DFT results

## Fe4CoIr5 in Pmmm
r2SCAN meta-GGA results
distance to the convex hull: 28 meV/atom
atomisation energy per atom: 6.04 eV atom⁻¹
N(EF): 0.48 per eV per atom
Sommerfeld constant without mass enhancement: 11.4 mJ/(mol K²)
mass density: 15.59 g/cm3
spin-orbit-corrected formation energy per atom: -0.137 eV atom⁻¹

## CaRh2PdGa4 in R-3m
r2SCAN meta-GGA results
distance to the convex hull: 102 meV/atom
atomisation energy per atom: 4.18 eV atom⁻¹
N(EF): 0.44 per eV per atom
Sommerfeld constant without mass enhancement: 8.32 mJ/(mol K²)
mass density: 7.64 g/cm3

## monoclinic Ga2Au6Cu in C2/m, #12
r2SCAN meta-GGA results
distance to the convex hull: 40 meV/atom
atomisation energy per atom: 3.42 eV atom⁻¹
N(EF): 0.29 per eV per atom
Sommerfeld constant without mass enhancement: 6.12 mJ/(mol K²)
mass density: 15.33 g/cm3
spin-orbit-corrected formation energy per atom: -0.083 eV atom⁻¹

## tetragonal Ti5Co4Nb in P4/mmm, #123, at 6 GPa
PBEsol+DMFT results
Sommerfeld coefficient: 42.00 mJ/(mol K²)

## tetragonal TaHfN in P4/nmm, #129
r2SCAN meta-GGA results
distance to the convex hull: 48 meV/atom
atomisation energy per atom: 7.60 eV atom⁻¹
N(EF): 0.44 per eV per atom
Sommerfeld constant without mass enhancement: 3.15 mJ/(mol K²)
mass density: 14.69 g/cm3
spin-orbit-corrected formation energy per atom: -1.233 eV atom⁻¹

## trigonal Al6RhIrW4 in P-3m1, #164
PBEsol+DMFT results
Sommerfeld coefficient: 15.40 mJ/(mol K²)

## rhombohedral RhCu3Rb2F12 in R-3m, #166
r2SCAN meta-GGA results
distance to the convex hull: 11 meV/atom
atomisation energy per atom: 3.76 eV atom⁻¹
N(EF): 0.31 per eV per atom
Sommerfeld constant without mass enhancement: 13.3 mJ/(mol K²)
mass density: 4.22 g/cm3

## Mg3Mo2Al18 in Fd-3m
r2SCAN meta-GGA results
heat capacity per unit mass at 300 K: 0.705 J/g·K
electronic specific heat Cel: 5 J/(mol K)

## δ′-dititanium nitride (Ti2N)
r2SCAN meta-GGA results
heat capacity per unit mass at 300 K: 0.535 J/g·K
electronic specific heat Cel: 0.9 J/(mol K)

## CaAu2In3 in Pmc21
r2SCAN meta-GGA results
distance to the convex hull: 32 meV/atom
atomisation energy per atom: 3.20 eV atom⁻¹
N(EF): 0.31 per eV per atom
Sommerfeld constant without mass enhancement: 4.32 mJ/(mol K²)
mass density: 9.35 g/cm3
spin-orbit-corrected formation energy per atom: -0.526 eV atom⁻¹

## rhombohedral Al2CuNiPt2 in R3m, #160, +6.75% shear strain between [1-100] and [11-20]
PBEsol+DMFT results
Sommerfeld coefficient: 11.376 mJ/(mol K²)

## hexagonal SrSe (strontium monoselenide) in P63/mmc, #194
r2SCAN meta-GGA results
wavenumber of the lowest-lying optical phonon at the Brillouin zone centre (negative if imaginary): 79.39 cm^-1
mean linear thermal expansivity at 300 K: 13.92 ppm/°C
linear thermal expansivity normal to the c-axis at 300 K: 13.92 ppm/°C
c-axis coefficient of thermal expansion (CTE) at 300 K: 13.93 ppm/°C
heat-capacity-weighted average of the mode Grüneisen parameters at 300 K: 1.421
CP(T = 300 K): 49.40 J/(mol K)